Calculated properties

GaHf<sub>6</sub>Sb<sub>2</sub> [P-62m] / optB86b-vdW / density of electronic states g(E) within roughly 0.4 eV on either side of the Fermi level 0.399 states/eV per atom